When CdSbTe2Cl [C2/m] is calculated with HSE06, the mean distance from the Te site to its first shell of neighbours is 3.029 Å.
We ran r²SCAN on monoclinic yttrium pentaborate (YB₅O₉) [P2₁/c] and found that its bulk modulus is 94 GPa.
When Au7In2Bi [Cmmm] is calculated with r²SCAN, the reflectance (450 nm) is 66 %, the reflectance (550 nm) is 69 %, the reflectance (633 nm) is 71 % and the reflectance (650 nm) is 71 %.
When TaTi2S5Se [P3m1] is calculated with r2SCAN+D3(BJ), the lowest optical phonon at the zone centre (negative if imaginary) is 20.85 cm⁻¹.
When NaPaTiO5 [C2/c] is calculated with r²SCAN, the electrons per atom (filled shells, Pa 6d) is 1.6, the band centre from the valence band top (filled shells, Pa 6d) is -2.73 eV, the electrons per atom (filled shells, Pa 5f) is 1.5, the band centre from the valence band top (filled shells, Pa 5f) is -1.55 eV, the electrons per atom (filled shells, Ti 3d) is 2.0 and the band centre from the valence band top (filled shells, Ti 3d) is -2.34 eV.
When monoclinic C₄H₁₀F₄SiS₂ [P2₁/c] is calculated with rVV10, the electron effective mass is 1.38 electron masses.
We ran PBEsol+SOC on orthorhombic ordered Mg₀.₅Zn₀.₅VO₃ [Amm2] and found that its magnetic moment is 0.20 μB per atom.
When orthorhombic TaTiN₂ [Cmc2₁] (keeping the TaWN₂ lattice) is calculated with r2SCAN+SOC, the density of states within about 0.2 eV of the Fermi level is 0.645 states/eV per atom.
When ScCu4Zn4 [I4/mmm] is calculated with r²SCAN, the quadrupole coupling size (Cu) is 8.27 MHz, the highest NQR line (Cu) is 4.19 MHz, the field gradient Vzz (Zn) is 1.78 ×10²¹ V/m², the field gradient's asymmetry (Zn) is 0.02, the quadrupole coupling size (Zn) is 5.26 MHz and the highest NQR line (Zn) is 1.58 MHz.
We ran r²SCAN on AlNbO4 [P2/c] (+2% biaxial strain in the (100) plane) and found that its energy relative to the unstrained cell is 7.714 meV/atom and its mean in-plane stress, positive in tension is 6.185 GPa.
When orthorhombic Sc₂Pt₃Si₂ [Pbam] is calculated with HSE06+SOC, the undoped carriers of each sign (300 K) is 5e+20 per cm³, the undoped carriers of each sign (600 K) is 5.5e+20 per cm³ and the undoped carriers of each sign (900 K) is 6.3e+20 per cm³.
We ran r²SCAN on monoclinic Hf₂O(AsO₄)₂ [C2/m] and found that its electronic permittivity is 3.34, its ionic permittivity is 6.55, its refractive index is 1.83, its birefringence is 0.049, its reflectance below the gap is 0.086 and its electronic polarisability is 19.1 Å³ per formula unit.